DFT results

With r²SCAN, we obtain for rhombohedral Ga3Ru6Mn6Ge (space group R-3m, rhombohedral) a ⟨q_Bader⟩(Mn) of 0.56 e, a ⟨q_Bader⟩(Ru) of -0.69 e, a ⟨q_Bader⟩(Ga) of 0.19 e and a ⟨q_Bader⟩(Ge) of 0.19 e.
With r2SCAN+rVV10, we obtain for triclinic In(IO3)2(OH)·H2O (space group P-1, triclinic) a ⟨q_Bader⟩(In) of 2.08 e, a ⟨q_Bader⟩(H) of 0.62 e, a ⟨q_Bader⟩(I) of 2.73 e and a ⟨q_Bader⟩(O) of -1.18 e.
Calculations on rhombohedral KCN (space group R3m, rhombohedral) with r²SCAN yield a ⟨q_Bader⟩(K) of 0.87 e, a ⟨q_Bader⟩(C) of 0.70 e and a ⟨q_Bader⟩(N) of -1.57 e.
With r²SCAN, we obtain for hexagonal PtYGe (space group P-6m2, hexagonal) a ⟨q_Bader⟩(Y) of 1.81 e, a ⟨q_Bader⟩(Pt) of -1.43 e and a ⟨q_Bader⟩(Ge) of -0.38 e.
Calculations on ZnGa2TeO6 (space group C2/c) with r²SCAN yield a ⟨q_Bader⟩(Zn) of 1.39 e, a ⟨q_Bader⟩(Ga) of 1.95 e, a ⟨q_Bader⟩(Te) of 2.43 e and a ⟨q_Bader⟩(O) of -1.29 e.
Calculations on monoclinic ZnRh5 (space group C2/m, monoclinic) with r²SCAN yield a ⟨q_Bader⟩(Rh) of -0.10 e and a ⟨q_Bader⟩(Zn) of 0.51 e.
Calculations on monoclinic Mo5Ta3 (space group P2/m, monoclinic) with r²SCAN yield a ⟨q_Bader⟩(Ta) of 0.56 e and a ⟨q_Bader⟩(Mo) of -0.34 e.
Calculations on triclinic C12H16Br4CuN2 (space group P-1, triclinic) with r2SCAN+rVV10 yield a ⟨q_Bader⟩(N) of -1.36 e, a ⟨q_Bader⟩(H) of 0.15 e, a ⟨q_Bader⟩(Cu) of 0.78 e, a ⟨q_Bader⟩(C) of 0.16 e and a ⟨q_Bader⟩(Br) of -0.59 e.
With r2SCAN+rVV10, we obtain for monoclinic AlTe (space group C2/m, monoclinic) a ⟨q_Bader⟩(Te) of -1.34 e.
Calculations on tetragonal AuRh3La2As4 (space group P-4m2, tetragonal) with r²SCAN yield a ⟨q_Bader⟩(La) of 1.62 e, a ⟨q_Bader⟩(Rh) of -0.49 e, a ⟨q_Bader⟩(Au) of -0.49 e and a ⟨q_Bader⟩(As) of -0.32 e.
Calculations on ZrCoAl3 (space group Pnma) with r²SCAN yield a ⟨q_Bader⟩(Zr) of 1.25 e, a ⟨q_Bader⟩(Co) of -4.28 e and a ⟨q_Bader⟩(Al) of 1.01 e.
Calculations on tetragonal YbSe2 (space group P4/nmm, tetragonal) with r²SCAN yield a ⟨q_Bader⟩(Yb) of 1.72 e and a ⟨q_Bader⟩(Se) of -0.86 e.
Calculations on cubic Al12NiLa4 (space group Im-3m, cubic) with r²SCAN yield a ⟨q_Bader⟩(La) of 1.02 e, a ⟨q_Bader⟩(Ni) of -1.93 e and a ⟨q_Bader⟩(Al) of -0.18 e.
With r²SCAN, we obtain for orthorhombic BiGaSc2 (space group Cmcm, orthorhombic) a ⟨q_Bader⟩(Sc) of 1.51 e, a ⟨q_Bader⟩(Ga) of -1.45 e and a ⟨q_Bader⟩(Bi) of -1.57 e.
Calculations on tetragonal ZnZr8C4 (space group I4/m, tetragonal) with r²SCAN yield a ⟨q_Bader⟩(Zr) of 1.30 e, a ⟨q_Bader⟩(Zn) of -1.21 e and a ⟨q_Bader⟩(C) of -2.29 e.
Calculations on rhombohedral WNi2MgO6 (space group R3, rhombohedral) with r2SCAN+U yield a ⟨q_Bader⟩(Mg) of 1.77 e, a ⟨q_Bader⟩(Ni) of 1.33 e, a ⟨q_Bader⟩(W) of 3.21 e and a ⟨q_Bader⟩(O) of -1.28 e.